DFT results

According to r2SCAN meta-GGA, a (60-1)-oriented monoclinic Gd3SbO3 surface in C2/m, #12 (remark: perhaps lowered by a distortion) has a surface energy of 0.99 J/m2.

According to PET-OMat-S (machine-learned potential), monoclinic PbHg3TeSe3 in Cm, #8 (on the lattice of CdHg3TeSe3) has a lowest optical phonon at the zone centre (negative if imaginary) of 14.18 cm⁻¹.

According to r2SCAN meta-GGA, trigonal RbGeVCl6 in P312, #149 has a theoretical band gap of 0.35 eV.

At the r2SCAN meta-GGA level, a dilute solid solution of phosphorus in tetragonal intermetallic TaPd in P4/nmm, #129 (remark: it replaces Pd; with a chemical potential of -0.69 eV for the replaced atom) shows a heat of solution from its element of -0.53 eV.

At the r2SCAN with HSE06 band edges level, an oxygen vacancy defect in tetragonal strontium titanium oxide SrTiO3 in P4mm, #99 (site 1b at 0.5 0.5 0.02, in the growth that favours it most) (remark: further charges may be stable; By its imaginary polar vibration the perfect crystal would distort at 0 K, and these numbers are for the undistorted form) shows a formation energy with Fermi level at valence band top (charge +2) of -6.32 eV, a formation energy with Fermi level at valence band top (charge +1) of -2.96 eV and a formation energy with Fermi level at valence band top (charge 0) of 0.39 eV.

At the r2SCAN shifted to the HSE06 gap level, orthorhombic La3CmO7 in Cmcm, #63 shows a theoretical onset above band gap of 0.23 eV, an onset of direct absorption at 10 per μm of 2.73 eV, a direct absorption at 589 nm of 9.4 per μm and an efficiency of an ideal solar cell 0.5 μm thick by direct absorption of 24.0 %.

According to r2SCAN meta-GGA, rhombohedral lithium barium copper phosphide Li2BaCu2P2 in R-3m, #166 has a states at the Fermi level of 0.15 per eV per atom.

At the DFT (PBEsol) level, orthorhombic lanthanum nickel carbide LaNiC2 in Amm2, #38 shows a formation energy of -0.29 eV/atom.

According to r2SCAN meta-GGA, orthorhombic intermetallic CaAg2GaAl in Imm2, #44 has an electrons per atom (filled shells, Ag 4d) of 9.8, a band centre from the Fermi level (filled shells, Ag 4d) of -5.26 eV, an electrons per atom (filled shells, Ga 4s) of 1.3, a band centre from the Fermi level (filled shells, Ga 4s) of -6.59 eV, an electrons per atom (filled shells, Ga 4p) of 2.8 and a band centre from the Fermi level (filled shells, Ga 4p) of -2.58 eV.

According to r2SCAN+rVV10, monoclinic Sr2FeSbO6 in C2/m, #12 has a largest atomic moment of 3.90 μB, a magnetisation of 0.00 T and a lead of parallel spins over the best other order of -63 meV per magnetic atom.

At the r2SCAN with HSE06 band edges level, a lanthanum atom occupying a barium lattice site in trigonal barium silver sulfide BaAg2S2 in P-3m1, #164 shows a transition level above valence band (+1/0) of 1.95 eV and a transition level below conduction band (+1/0) of 0.01 eV.

At the PET-OMAD-S (machine-learned potential) level, BaSb2O6 in P4/mmm (+2% biaxial strain in the (001) plane, other dimensions held) shows an energy relative to the unstrained cell of 11.55 meV/atom and a mean in-plane stress, positive in tension of 6.117 GPa.

At the r2SCAN+rVV10 level, orthorhombic La2NI2F in Ibam, #72 shows a mean Bader basin volume (La) of 21.1 Å³, a mean Bader basin volume (N) of 14.7 Å³, a mean Bader basin volume (I) of 45.3 Å³ and a mean Bader basin volume (F) of 13.2 Å³.

According to r2SCAN+U, trigonal NiIrAsO6 in P-31c, #163 has a field gradient Vzz (Ni) of -0.71 ×10²¹ V/m², a field gradient's asymmetry (Ni) of 0.00, a quadrupole coupling size (Ni) of 2.76 MHz, a highest NQR line (Ni) of 1.38 MHz, a field gradient Vzz (As) of 2.74 ×10²¹ V/m² and a field gradient's asymmetry (As) of 0.00.

According to BLYP, orthorhombic Sc5AsTe4 in Immm, #71 has a theoretical band gap of 0.00 eV.

According to r2SCAN meta-GGA, orthorhombic strontium calcium fluoride Sr2CaF6 in Immm, #71 has a strongest infrared line of 217 cm-1, a strongest infrared line's intensity of 624 km/mol, a total infrared intensity of 2093 km/mol and a highest polar longitudinal frequency of 421 cm-1.

At the r2SCAN+rVV10 level, P63/mmc K3Sb(0001) on Pm-3m KMnF3(111) shows a work of separation of 1.31 J/m², a shortest distance across of 2.43 Å and an interface dipole of -2.06 eV.

According to r2SCAN+rVV10, Eu2PI in R-3m has a shear modulus of 25.2 GPa, a Young's modulus of 61.1 GPa, a Poisson ratio of 0.21, a density of 6.18 g/cm³, a hydrostatic bulk modulus of 35.5 GPa and a universal anisotropy index of 0.82.

At the r2SCAN meta-GGA level, trigonal potassium silver neptunium oxide K3AgNp2O9 in P-3m1, #164 shows a magnetic moment of 0.00 μB/atom.

At the r2SCAN meta-GGA level, orthorhombic intermetallic Zn5Ga in Amm2, #38 shows a reflectance (450 nm) of 84 %, a reflectance (550 nm) of 81 %, a reflectance (633 nm) of 75 % and a reflectance (650 nm) of 73 %.

At the r2SCAN shifted to the HSE06 gap level, trigonal sodium lithium niobium oxide NaLiNb2O4 in P-3m1, #164 shows a theoretical onset above band gap of 0.04 eV, an onset of direct absorption at 10 per μm of 2.65 eV, a direct absorption at 589 nm of 0.00 per μm and an efficiency of an ideal solar cell 0.5 μm thick by direct absorption of 13.9 %.

According to r2SCAN+rVV10 with HSE06 band edges, a film of K2HgO2(001) on CuAlSe2(110) has a valence offset (film less substrate) of 1.23 eV and a conduction offset (film less substrate) of 2.21 eV.

According to an index that was given by hand, HgGeSe in P21/m (gap: HSE06) (remark: with an index that was given by hand) has a mask's difference in best focus between two pitches of 6.0 nm, a thickness for an optical density of 3 at 193 nm of 57 nm, a contrast of the mask's dense lines of 95.9 %, a film's refractive index n at 193 nm of 1.80 and a film's extinction coefficient k at 193 nm of 1.88.

According to r2SCAN+rVV10, monoclinic NbOICl2 in C2, #5 has a quadrupole coupling size (O) of 1.05 MHz, a highest NQR line (O) of 0.297 MHz, a field gradient Vzz (I) of 21.5 ×10²¹ V/m², a field gradient's asymmetry (I) of 0.82, a quadrupole coupling size (I) of 358 MHz and a highest NQR line (I) of 97.5 MHz.

According to HSE06 hybrid DFT, a selenium atom occupying a silicon site in SiO glass (atomic ratio Si:O = 33.3:66.7) (mean over sites) (remark: this method missed its lab check; a learned potential made the glass; HSE06 spreads holes too much in silica; only 3 of 6 sites gave a value; often inside a band) has a vertical level above valence band (charge +1 to +2) of -1.31 eV and a vertical level below conduction band (charge +1 to +2) of 8.80 eV.

At the optB88-vdW level, monoclinic Si6GeCSn4 in C2, #5 (-1.2% biaxial strain in the (001) plane) shows a density of states within about 0.4 eV of the Fermi level of 0.135 states/eV per atom.

At the MACE-MPA-0+D3(BJ) (machine-learned potential) level, a 2D sheet of monoclinic bismuth telluride BiTe2 in C2/m, #12 (3 layers) shows a cleavage energy of 0.63 J/m2.

According to HSEsol, tetragonal intermetallic MgCo in P4/mmm, #123 has a lowest optical phonon at the zone centre (negative if imaginary) of 238.0 cm⁻¹.

According to r2SCAN meta-GGA, CeFe2SiC in Cmcm has a magnetic moment of 0.00 μB/atom.

At the MACE-MPA-0 (machine-learned potential) level, In3BNP3 in Cm shows an elastic Debye temperature of 242.8 K.

According to r2SCAN meta-GGA, a (101)-oriented tetragonal intermetallic RhPt4 surface in I4/m, #87 (outermost layer a half layer of Rh, subsurface Pt) has a surface energy of 2.14 J/m2.

According to r2SCAN meta-GGA, La4Pt6O19 in I23 has a theoretical whole band gap of the insulating spin of 2.34 eV.